DFT results

DFT-HSE06 gives the cesium rubidium osmium oxide CsRbOsO$_4$ [C2, No. 5] a mass density of 4.030 g/cm³, a mean nearest-neighbour distance of 2.111 Å, a lattice parameter a of 9.524 Å, a b of 25.76 Å, a lattice constant c of 6.700 Å and a conventional unit cell angle β of 134.7 deg.